Q: What does PBEsol give for Y2CN2O2 (P-3m1)?
A: The unit cell volume (Z = 1) is 95.62 Å³.

Task: estimate the PET-MAD-S 1.6 (machine-learned potential) result for TiAu4 (I4/m).
Answer: cell volume V (Z = 2) 170.5 Å³

Task: estimate the r2SCAN result for MgScAlS4 (Imma).
Answer: unit cell volume (Z = 4) 559.6 Å³

Task: estimate the SevenNet-l3i5+D3(BJ) (machine-learned potential) result for Sb2S3 (R-3m).
Answer: conventional cell volume (hexagonal axes) 345.6 Å³ and number of formula units Z 3

Task: estimate the r2SCAN result for Ba3Rh3CuIr2Sn6 (F222).
Answer: volume of the unit cell 1463 Å³, number of formula units Z 4 and volume per atom 24.38 Å³

Q: What does r2SCAN give for Nb3CoB7 (Cmcm)?
A: The conventional cell volume is 398.2 Å³, the number of atoms in the cell is 44 and the volume per atom is 9.050 Å³.

Task: estimate the HSE06 result for CaZnSi2P4 (I-4).
Answer: unit cell volume (Z = 2) 340.6 Å³

Task: estimate the CHGNet 0.3.0 (machine-learned potential) result for Mg4TiSnO8 (F-43m).
Answer: unit-cell volume (Z = 4) 632.3 Å³